Computed values

With HSE06, we obtain for NaCl-type thallium bromide a conventional cell volume (8 atoms) of 308.4 Å³. With GGA-PBEsol, we obtain for K2O (P-3m1) (remark: doubtful) a unit cell volume (3 atoms) of 89.59 Å³. Calculations on monoclinic GeSi2N4 (#6) with GGA-PBE yield a conventional cell volume (Z = 2) of 157.9 Å³ and a volume per atom of 11.28 Å³. With rVV10, we obtain for tetragonal intermetallic HfCo2Au (#123) a cell volume of 58.98 Å³ and a number of atoms in the cell of 4.